Li<sub>2</sub>Ca<sub>9</sub>Ni<sub>2</sub>Pd<sub>5</sub>N<sub>4</sub> (Pmm2), compare: mixture by DFT (PBEsol) -> V<sub>0</sub> (PBEsol) 17.72 Å^3/atom, PBEsol formation enthalpy ΔH<sub>f</sub> at 0 K -0.636 eV per atom, maximum local magnetic moment (PBEsol) 0.49 Bohr magnetons
MgScIrSn (F-43m) by DFT (PBEsol) -> E<sub>f</sub> -0.57 eV per atom
C<sub>14</sub>H<sub>20</sub>ClN (P2<sub>1</sub>) by r2SCAN+rVV10 -> atomic volume 8.7 Å^3/atom
calcium pyrovanadate (C2/m), (1 1 0)-oriented surface, top layer 2 O, then Ca by DFT (r2SCAN) -> direction-averaged surface stress (tensile positive) 0.9 N/m